Simulation summary

tetragonal HgCdSnSe₄ (I-4) by r2SCAN+rVV10 -> Sn–Se nearest-neighbor distance 2.55 angstrom, Cd–Se nearest-neighbor distance 2.66 angstrom, Hg–Se nearest-neighbor distance 2.68 angstrom